Computed values

We ran LDA (VWN) on trigonal NaInSe₂ (P-3m1) and found that its calculated band gap is 0.82 eV. We ran HSE on Ga on W's site in 2H-WSe2 (P63/mmc) (remark: further charges may be stable) and found that its zero phonon line (electron capture at charge 0) is 0.93 eV, its relaxation energy (electron capture at charge 0) is 0.08 eV, its emission peak if radiative (electron capture at charge 0) is 0.85 eV and its emission width at 300 K (electron capture at charge 0) is 0.15 eV. We ran r²SCAN on cubic NbMn₄In (F-43m) and found that its formation energy is 0.07 eV/atom. When an erbium dopant on a lanthanum site in tetragonal lanthanum silver oxysulfide (P4/nmm) (under the most favorable growth conditions for the defect) is calculated with r2SCAN with HSE06 band edges (remark: The perfect crystal gains by a distortion that a defect or a carrier set off in another calculation, so it is probably unstable at 0 K, and these numbers are for the undistorted form), the formation energy with Fermi level in mid gap is 0.56 eV. We ran r²SCAN on the (010) surface of Cu2AsSe3 (Fdd2) and found that its work function is 5.39 eV. When the (01-15) surface of rhombohedral Mn₂Co₃ (R-3m) is calculated with r²SCAN, the work function is 4.60 eV. When orthorhombic MgFeScO₄ (Imma) (at T = 600 K) is calculated with r2SCAN+U, the frequency below which heat is carried (50%) is 89 cm-1 and the frequency below which heat is carried (90%) is 239 cm-1. When rhombohedral AuGaSiF₆ (R3m) is calculated with r²SCAN, the density is 4.66 g/cm³, the energy above competing phases is 285 meV/atom and the cohesive energy is 4.27 eV/atom.